With r2SCAN meta-GGA, we obtain for B19 MoIr (space group Pmma) a unit cell volume of 58.91 Å³ and a number of atoms in the cell of 4.